Calculations on non-crystalline 55.6TiO2·23.5Ta2O5·21BaO with r²SCAN+rVV10 (remark: a learned potential made the glass; this method failed its lab check; its conductivities tend to be low) yield a κAF at 600 K of 0.829 W m⁻¹ K⁻¹.